* Pb2S3 (space group P21/c): r2SCAN meta-GGA unit cell volume 518.8 Å³, number of atoms in the cell 20, volume per atom 25.94 Å³
* NbSiC2 (space group P-4m2): DFT (PBE) unit cell volume 49.99 Å³, number of atoms in the cell 4, volume per atom 12.50 Å³
* L21 ZrCu2Al: PET-OMat-S (machine-learned potential) unit cell volume (16 atoms) 242.6 Å³, volume per atom 15.16 Å³
* Cu3Pa7O19 (space group P63/m): r²SCAN+U volume of the unit cell 879.9 Å³, number of atoms in the cell 58, volume per atom 15.17 Å³
* CrPt6Ga (space group P4/mmm): r2SCAN meta-GGA cell volume (Z = 1) 119.0 Å³
* SrMgTi2O6 (space group I4mm): DFT (PBE) volume of the unit cell 269.4 Å³, number of formula units Z 2
* FeNiSi2 (space group P21): r2SCAN meta-GGA cell volume (16 atoms) 172.5 Å³, volume per atom 10.78 Å³
* LuTaO4 (space group I41/amd): DFT (PBEsol) conventional cell volume (Z = 4) 336.6 Å³
* Zr3Zn (space group I4/mmm): r2SCAN meta-GGA volume of the unit cell 164.5 Å³, number of formula units Z 2
* Cs4SnPbCl12 (space group P4/mmm): PET-OMAD-S (machine-learned potential) unit-cell volume 560.8 Å³, number of atoms in the cell 18
* sodium oxide (space group Fm-3m): DFT (PBEsol) unit cell volume 169.1 Å³, number of atoms in the cell 12, volume per atom 14.09 Å³
* C14H10Br2Cu2N4 (space group C2/c): r²SCAN+rVV10 conventional cell volume (Z = 4) 1516 Å³